DFT results

Y3MgAg (Cmcm) by DFT-r2SCAN -> B0 50 GPa
tetragonal ScLa2Si2 (P4/mbm) by DFT-r2SCAN -> absorption cross section per particle volume (C_abs/V) for a small sphere immersed in water, 400 to 700 nm 16 μm²/μm³, absorption cross section per particle volume (C_abs/V) for a small sphere immersed in water, 700 to 1350 nm 5.1 μm²/μm³
monoclinic VRb3F6 (C2/m) by r²SCAN+U -> width of the fully spin-polarized energy window below the VBM 3.53 eV, E_CBM(opposite spin) − E_CBM 1.25 eV
WTe3O12 (R-3) by DFT-r2SCAN -> modulus of rigidity (G) 114 GPa, elastic modulus 248 GPa
orthorhombic AlYSi (130) surface (Cmcm), outermost layer Si, subsurface Y by DFT-r2SCAN -> half the trace of the surface stress tensor (tensile positive) 1.6 N/m
tetragonal Ir2RhFe5 (I4/mmm) by r²SCAN with spin–orbit coupling -> magnetic anisotropy constant K -5.49 MJ/m³, magneto-crystalline anisotropy energy E_MCA -0.72 meV per magnetic atom, net spin magnetization 2.06 T
orthorhombic NiCu3O6 (131) surface (Cmmm) by DFT-r2SCAN -> surface energy σ 1.13 J/m²
Rb2ScSe3 (Cmcm) by r²SCAN+rVV10 -> ΔEf -1.54 eV atom⁻¹
orthorhombic ScMnRbS3 (Cmcm) by DFT-r2SCAN -> electron effective mass along c 0.84 m_0, electron effective mass along a 1.6 m_0
film of NiB(010) on CaNb2O4(100) by r²SCAN+rVV10 -> smallest cross-interface atomic separation 2.38 Å, interface dipole (ID) 1.49 eV
tetragonal NiFeSrAs2 (I-4m2) by DFT-r2SCAN -> EFG Vzz (Sr) -1.36 ×10²¹ V/m², ηQ(Sr) 0.18, magnitude of CQ(Sr) 10.0 MHz, frequency of the uppermost Sr NQR line 1.67 MHz, EFG Vzz (Fe) 2.34 ×10²¹ V/m², ηQ(Fe) 0.06
hexagonal In4Pt4La (P6_3/mmc) by DFT-r2SCAN -> ε2^inter(3 eV) 10, ε2^inter(5 eV) 8.5
triclinic AgGaCr2O8·2H2O (P-1) by DFT-r2SCAN -> average Bader volume of Ag 18.0 Å3, average Bader volume of Ga 6.8 Å3, average Bader volume of Cr 7.0 Å3, average Bader volume of O 14.4 Å3, average Bader volume of H 1.5 Å3
monoclinic Sn2Ba3P4 (P2_1/c) by r²SCAN+rVV10 -> ΔEf -0.96 eV atom⁻¹
Si0.125Ge0.875/Zn0.0625Mg0.9375S on Ge(110) by HSE06 with spin–orbit coupling (remark: this method failed a lab check: barrier for electrons) -> CBO (second layer relative to the first layer) 0.464 eV
monoclinic K2ZnCr2O8·2H2O (C2/c) by DFT-r2SCAN -> electron occupation of the 2p subshell per oxygen atom 4.8, centre of gravity of the occupied O 2p states with respect to the top of the valence band -2.28 eV, electron occupation of the 1s subshell per hydrogen atom 0.3, centre of gravity of the occupied H 1s states with respect to the top of the valence band -6.86 eV
triclinic C10H8ClCuN2S (P-1) by r²SCAN+rVV10 -> electron occupation of the 2p subshell per nitrogen atom 2.9, centre of gravity of the occupied N 2p states with respect to the top of the valence band -6.40 eV, electron occupation of the 1s subshell per hydrogen atom 0.6, centre of gravity of the occupied H 1s states with respect to the top of the valence band -7.22 eV, electron occupation of the 3d subshell per copper atom 9.7, centre of gravity of the occupied Cu 3d states with respect to the top of the valence band -0.88 eV
hexagonal scandia (P6_3/mmc), fixed In2O3 cell by DFT-r2SCAN (remark: doubtful: two programs disagree under PBEsol) -> frequency of the lowest Γ-point optical mode (negative values denote imaginary frequencies) 51.13 1/cm
tetragonal InCu2Bi2O4Te2 (I4/mmm) by r²SCAN+rVV10 -> density ρ 8.37 g/cm³
Zr5Co5Bi3 (R3m), double counting: fixed, bands: pbesol, kelvin: 600 by PBEsol+DMFT at 600 K with a fixed double counting -> proportion of states on the magnetic ions at the poorer edge of the DMFT band gap, defined as 0 if the gap is absent or set by a broad band 0.00 %
tetragonal CoHgCl4 (P-42c) by r²SCAN+U+rVV10 -> EFG Vzz (Co) 0.87 ×10²¹ V/m², ηQ(Co) 0.87, magnitude of CQ(Co) 8.87 MHz, frequency of the uppermost Co NQR line 1.75 MHz, EFG Vzz (Cl) -12.6 ×10²¹ V/m², ηQ(Cl) 0.85
tetragonal Zn5Ni4Ag (P4/mmm) by DFT-PBEsol -> resistivity ρ at 300 K 5.0 μΩ cm
Li3NbO3 (R3), no spin by DFT-r2SCAN -> average volume per atom 9.3 A^3/atom
tetragonal Cu4Ni5Rh (P4/mmm) by PET-OMat-S (machine-learned potential) (remark: without LO-TO splitting) -> highest optical phonon frequency at Γ 277 1/cm